CdVO₃ (space group Pnma), T = 600 K by r2SCAN+U -> frequency below which heat is carried in 100 nm grains (50%) 65 cm-1, frequency below which heat is carried in 100 nm grains (90%) 566 cm-1
(101̄) Ca₂LaSbO₆ surface (space group P2₁/c), top layer O, then O, O and Ca₂LaSb by r2SCAN -> surface energy 1.2 J/m2
KCaTiCl₆ (space group C2/c) by r2SCAN+U+rVV10 -> field gradient Vzz (K) -0.37 ×10²¹ V/m², field gradient's asymmetry (K) 0.59, quadrupole coupling size (K) 0.532 MHz, highest NQR line (K) 0.281 MHz, field gradient Vzz (Ca) 1.02 ×10²¹ V/m², field gradient's asymmetry (Ca) 0.23
CaHfₓSn₁₋ₓO₃ (x = 0.75)/LaScO₃, strained to CaHf₀.₇₅Sn₀.₂₅O₃ (001) by a dielectric-dependent hybrid + SOC -> hole barrier from the first layer into the second -0.629 eV, calculated first layer's gap 6.655 eV, calculated second layer's gap 6.204 eV
rhombohedral sodium azide by HSE06@PBE -> calculated smallest direct gap 5.766 eV
La₃Ni₂Rh₆Pt (space group R3̄m) by r2SCAN -> states at the Fermi level per eV per atom of its element (La 5d) 0.24, states at the Fermi level per eV per atom of its element (La 4f) 0.043, states at the Fermi level per eV per atom of its element (Ni 3d) 0.73, states at the Fermi level per eV per atom of its element (Rh 4d) 0.66, states at the Fermi level per eV per atom of its element (Pt 5d) 0.25
Hf/Ga₂AsP(110) stack by r2SCAN with HSE06 band edges (remark: this method failed a lab check: a barrier's change between two contacts on one III–V crystal; this method failed a lab check: a barrier's change between two nitrides or other such compounds on Si or Ge) -> electron barrier 0.98 eV, hole barrier 0.83 eV
W3Mo4Cr (space group P4/mmm) by r2SCAN (remark: metallic, and in good metals electrons carry most of the heat) -> bulk over shear modulus 1.99, longitudinal sound speed 5.73 km/s, transverse sound speed 3.14 km/s, mean sound speed 3.50 km/s, Debye temperature 420 K, minimum lattice thermal conductivity 1.1 W/(m K)
LaMgZn₂In (space group I4̄m2) by r2SCAN -> phonon energy below which half of the resistivity at 77 K lies 11 meV
Fe₆CoPd₂Ni₃ (space group P4mm) by PET-OMat-S (machine-learned potential) -> shear modulus (Hill average) 72.68 GPa, Young's modulus (Hill average) 187.9 GPa, elastic constant C11 267.3 GPa, elastic constant C12 44.43 GPa, elastic constant C13 133.6 GPa, elastic constant C33 207.1 GPa
Cu₂HgSiSe₃S (space group Cm), hole carriers by r2SCAN + SOC (remark: The undoped crystal's own electrons and holes change the coefficient by 10 μV/K or more up to 10¹⁹ per cm³ at 600 K and up to 10²⁰ at 900 K, and the second set's often at heavier doping and lower temperature too. Those values, of which some even have their sign reversed, hang on the gap, and on giving electrons and holes the same relaxation time. r2SCAN usually makes a gap too narrow. HSE06 gives these bands a gap of 1.05 eV) -> Seebeck coefficient at 900 K (doping 1e+18 per cm³) -134 μV/K, Seebeck coefficient at 900 K (doping 1e+19 per cm³) 67 μV/K, Seebeck coefficient at 900 K (doping 1e+20 per cm³) 353 μV/K, Seebeck coefficient at 900 K (doping 1e+21 per cm³) 191 μV/K
niobium pentaiodide (NbI₅) (space group P1̄) by r2SCAN0 -> calculated least direct gap 2.51 eV
(101) CaCu₄Zn₂ surface (space group I4/mmm), 7.8 Å thick by HSE12s -> calculated band gap 0.0 eV
Rh₂AuGa (space group P4/mmm) by r2SCAN -> wavelength (dip in reflectance) 630 nm, reflectance (dip in reflectance) 55 %
Sc₃Au₄Zn₂In₂ (space group P3̄m1) by r2SCAN -> quadrupole coupling size (In) 21.8 MHz, highest NQR line (In) 3.63 MHz
UPdGa5 (space group P4/mmm) by r2SCAN (remark: metallic, and in good metals electrons carry most of the heat) -> bulk over shear modulus 1.64, longitudinal sound speed 4.47 km/s, transverse sound speed 2.59 km/s, mean sound speed 2.88 km/s, Debye temperature 324 K, minimum lattice thermal conductivity 0.77 W/(m K)
monoclinic Y2O3 (space group C2/m), S on O's site, site 2a at 0 0 0, in the growth that favours it most by r2SCAN with HSE06 band edges (remark: further charges may be stable) -> formation energy with Fermi level in mid gap 1.24 eV
GST124 (GeSb₂Te₄) (space group Pbam) by r2SCAN shifted to the HSE06 gap + SOC -> refractive index at 589 nm (along a) 4.54, refractive index at 589 nm (along b) 4.35, refractive index at 589 nm (along c) 4.43; vs experiment: GeSb2Te4 (amorphous): refractive index = 4.1 (film, at 650 nm)
calcite-type indium borate (space group R3̄c) by full matrix elements in PBEsol, on HSE06's bands -> electron mobility from full matrix elements 71 cm²/(V s)
W₂Nb₂S₄TeSe₃ (space group Pm) by rVV10 -> calculated band gap 0.0 eV
(010) Ru₂Si surface (space group Pnma), 8.0 Å thick by r2SCAN -> work function 4.8 eV
ScGaN2 (space group P3m1), -1.5% uniaxial strain along [1-100] by r2SCAN (remark: without LO-TO splitting) -> highest zone-center phonon frequency 640 cm-1
ZnCoCr₄O₈ (space group F4̄3m) by r2SCAN+U and HSE06 -> largest shear thickness coupling k2 0.0 %, largest clamped film e31f 0.02 C/m², largest harvesting figure 0.01 GPa
CrGeNbO₆ (space group P4₂nm) by r2SCAN+U and HSE06 -> elastic constant (C11) 305 GPa, elastic constant (C12) 200 GPa, elastic constant (C13) 157 GPa, elastic constant (C33) 493 GPa, elastic constant (C44) 114 GPa, elastic constant (C66) 234 GPa